DFT results

At the DFT (r2SCAN) level, Sc2CoAg intermetallic (space group P4/mmm) (at p = 6 GPa) shows a relative change in volume ΔV/V0 of -5.666 %.

According to DFT (r2SCAN), Pt4Pd5 intermetallic (space group I4/mmm) (at p = 2 GPa) has a relative change in volume ΔV/V0 of -0.896 %.